We ran r2SCAN on strontium metasilicate (space group P-1) and found that its Fröhlich α for holes is 9.3 and its electron Fröhlich coupling constant is 2.9. We ran r²SCAN+U on BaVF5 (space group C2/c) and found that its maximum sphere-projected spin moment is 1.51 Bohr magnetons, its splitting between spin-up and spin-down bands averaged over the top 1 eV of filled states is 0.002 eV, its average spin splitting within 1 eV above the conduction band minimum is 0.022 eV and its total energy of the lowest non-AM ordering minus that of the lowest AM ordering is 0.0 meV per magnetic atom. We ran r²SCAN+rVV10 on SrAu2SiSe4 (space group I222) and found that its Au 5d orbital occupancy per atom is 9.7, its mean energy of the filled gold 5d states measured from the valence band edge is -3.63 eV, its Si 3p orbital occupancy per atom is 2.3, its Se 4p orbital occupancy per atom is 4.7 and its mean energy of the filled selenium 4p states measured from the valence band edge is -3.52 eV. When HfZrTi (space group P-6m2) is calculated with r2SCAN, the D(E_F) with spin-orbit interaction is 0.84 per eV per atom and the atomization energy per atom with SOC is 5.40 eV/atom. We ran r²SCAN+rVV10 on rhombohedral Ba2NF (10-14) covered by tetragonal yttrium disilicide (001) and found that its d_min (film–substrate) is 1.76 Å and its interface dipole Δ is 3.36 eV. We ran HSE06 on CTe2 (space group P41212) (at 2 GPa) (remark: doubtful: it includes the strain energy of another functional's geometry) and found that its enthalpy difference with respect to the P42/mnm structure is -280.1 meV/atom. We ran r2SCAN on a neutral In vacancy defect in Sc2Zr2RhIn (space group P4/mmm) (In-rich) and found that its ΔE_f is 3.86 eV. When copper(III) fluoride (space group R-3c) (biaxial ε_∥ = +2.4%, (10-10) plane) is calculated with r2SCAN, the softest optical mode frequency at q = 0 (negative if unstable) is 81.62 1/cm. We ran r²SCAN+rVV10 on Tl2ReCl2F4 (space group C2/m) and found that its E above hull is 32 meV/atom, its cohesive energy is 3.95 eV/atom, its D_calc is 6.97 g cm⁻³ and its formation energy per atom including spin-orbit coupling is -1.807 eV/atom. We ran r2SCAN on BaMg2AuGa (space group I4mm) and found that its modulus of elasticity in shear is 14.5 GPa, its Young's modulus is 39.3 GPa, its lateral contraction ratio ν is 0.36, its D_calc is 5.90 g cm⁻³, its bulk modulus is 45.8 GPa and its universal elastic anisotropy (A_U) is 1.4. We ran r2SCAN on ordered Zr0.5Ti0.5Zn2 (space group F-43m) (remark: metallic, and in good metals electrons carry most of the heat) and found that its Pugh's ratio B/G is 1.58, its longitudinal wave velocity is 5.50 km s⁻¹, its shear wave velocity is 3.22 km s⁻¹, its mean sound velocity v_m is 3.57 km s⁻¹, its θ_D is 424 K and its κ_min is 1.1 W/(m K). We ran r²SCAN with HSE06's shift on melt-quenched amorphous 60La2O3-40MgO (mol%) (remark: a learned potential made the glass) and found that its computed Tauc bandgap E_g is 4.94 eV and its n(633 nm) is 2.025. We ran r2SCAN on Hf8Co4Cu3Rh (space group I4/mmm) and found that its D_calc is 12.46 g cm⁻³, its average nearest-neighbor distance is 2.752 Å, its lattice parameter along the a axis is 6.388 Å, its unit-cell edge length c is 12.78 Å, its average bond length from Rh to its 14 closest atoms is 2.967 Å and its average bond length from Cu to its 14 closest atoms is 2.960 Å. When LaMgCu2Al (space group I-4m2) is calculated with r2SCAN (remark: elastically unstable), the D_calc is 5.33 g cm⁻³. We ran PBEsol on Cs2CaMgP2 (space group P-4m2) and found that its Debye temperature derived from elastic moduli is 221.9 K. We ran r2SCAN on the YFeRu(101) surface (space group Imma) and found that its surface formation energy is 1.89 J/m^2. We ran r2SCAN on Fe4ZnGa (space group C2/m) (magnetic ordering: UUD) and found that its electronic density of states near the Fermi level (within about 0.4 eV) is 0.644 states/eV per atom, its spin polarization near the Fermi level is 6.78 %, its max. atomic spin moment m_s is 2.608 Bohr magnetons and its energy difference E − E(ferromagnetic start) is 189.4 meV per Fe atom. We ran r2SCAN on VNi6 (space group R-3m) (remark: elastically unstable) and found that its D_calc is 8.90 g cm⁻³. When Y2IrAgGa4 (space group Amm2) is calculated with r2SCAN, the real part of the relative permittivity at 633 nm is 2.1 and the ε″(633 nm) is 19. We ran Meep, on r²SCAN on Zr3In (space group P63/mmc) and found that its contrast of the reticle's dense line/space pattern is 94.9 % and its mask-induced best-focus difference between two pitches is 5.9 nm. We ran r2SCAN on PdAg4Au7 (space group P-3m1) and found that its modulus of elasticity in shear is 29 GPa and its Young's modulus is 80 GPa. When C7H10O6 (space group P21) is calculated with r²SCAN+rVV10, the computed lowest direct bandgap is 4.97 eV. When Sc3CuAl3Sn2 (space group P-62m) is calculated with r2SCAN, the plasma energy ħω_p is 3.69 eV, the root-mean-square Fermi velocity is 4.67 ×10⁵ m/s, the ρλ is 17.6 ×10⁻¹⁶ Ω m², the ħω_p,min is 3.26 eV, the maximum plasma frequency is 3.88 eV and the electrical resistivity times electron mean free path (ρ·λ) for transport along the best axis is 16.1 ×10⁻¹⁶ Ω m². When MnAg4Au4 (space group I4/mmm) is calculated with r2SCAN, the net magnetic moment μ is 0.00 μB/atom.